Calculated properties

As2Ba2HgRu2 (#38)
functional: r²SCAN+rVV10
total spin moment: 0.00 μB/formula unit

CoIr3Ga4 (Im-3m)
functional: r2SCAN
remark: the magnetic order is undecided
magnetic moment: 0.6 μB/formula unit